Computed values

Task: estimate the r2SCAN with HSE06 band edges result for CoSi2 on top of ZnO(000-1) (remark: this method failed its lab check).
Answer: n-type Schottky barrier -0.10 eV and p-type Schottky barrier 2.60 eV

Q: What does r2SCAN+rVV10 with HSE06 band edges give for the Ta2Se3(10-1)/NaInSe2(11-20) contact (remark: this method failed a lab check: a barrier's change between two metals on one substrate)?
A: The n-type Schottky barrier is 0.482 eV and the p-type Schottky barrier is 1.30 eV.

Task: estimate the r2SCAN with HSE06 band edges result for Gd on top of ZnTe(110) (remark: this method failed a lab check: a barrier's change between two contacts on one III–V crystal; this method failed a lab check: a barrier's change between two nitrides or other such compounds on Si or Ge; 4f levels left out).
Answer: n-type Schottky barrier 0.697 eV and p-type Schottky barrier 1.26 eV

Task: estimate the r2SCAN+rVV10 with HSE06 band edges result for the In(110)/NdBO3(101) contact, lattice match 2 (remark: this method failed a lab check: a barrier's change between two metals on one substrate; 4f levels left out).
Answer: n-type Schottky barrier 2.57 eV and p-type Schottky barrier 3.86 eV

Task: estimate the r2SCAN+rVV10 with HSE06 band edges result for the AuZn(110)/CuAlSe2(110) contact (remark: this method failed a lab check: a barrier's change between two metals on one substrate).
Answer: n-type Schottky barrier 1.27 eV and p-type Schottky barrier 1.04 eV

Q: What does r2SCAN+rVV10 with HSE06 band edges give for the NiGe(011)/Li2CN2(101) contact (remark: this method failed a lab check: a barrier's change between two metals on one substrate)?
A: The n-type Schottky barrier is 2.50 eV and the p-type Schottky barrier is 2.42 eV.

Task: estimate the r2SCAN+rVV10 with HSE06 band edges result for the TaB2(0001)/YFeO3(110) contact (remark: this method failed a lab check: a barrier's change between two metals on one substrate).
Answer: n-type Schottky barrier 0.923 eV and p-type Schottky barrier 2.71 eV

Q: What does r2SCAN with HSE06 band edges give for NiSi on Ge(001)?
A: The n-type Schottky barrier is 0.577 eV and the p-type Schottky barrier is 0.0754 eV.